Calculated properties

| Crystal | Space group | Theory | Result |
|---|---|---|---|
| CaPt4Zn2 | I4/mmm | r2SCAN meta-GGA | cell volume V 231.7 Å³; number of atoms in the cell 14 |
| LiNiSb | R-3m | DFT (PBEsol) | unit cell volume (hexagonal axes) 296.1 Å³; number of formula units Z 6; volume per atom 16.45 Å³ |